DFT results

Q: What does the study of adsorption in HSE06+D4 (starting from r2SCAN's structures) give for the (100) surface of rock-salt CTa?
A: The energy of adsorption of hydrogen from D4-corrected HSE06 is 0.00 eV.